Computed values

Lu3SeS2 (space group P-3m1) by HSE06 -> unit-cell volume 122.1 Å³, number of atoms in the cell 6
CaPbHf2O6 (space group Pmm2, No. 25) by MACE-MPA-0 (machine-learned potential) -> cell volume (Z = 1) 143.3 Å³
CaCdGe (space group P-62m, No. 189) by GGA-PBEsol -> conventional cell volume (9 atoms) 199.2 Å³
cotunnite-type ZrO2 (space group Pnma) by GGA-PBE -> volume of the unit cell 123.7 Å³, number of atoms in the cell 12
Sr3La2As4 (space group P21/m) by r²SCAN -> unit-cell volume (Z = 8) 2240 Å³
Li2ZnGeTe4 (space group I-42m, No. 121) by rev-vdW-DF2 -> unit cell volume 477.2 Å³, number of atoms in the cell 16, volume per atom 29.83 Å³
MgCd2ZnO4 (space group P3m1, No. 156) by MACE-MPA-0 (machine-learned potential) -> volume of the unit cell 116.5 Å³, number of atoms in the cell 8
Fe3Co (space group P4/mmm, No. 123) by EAM (force field) -> unit cell volume (4 atoms) 46.15 Å³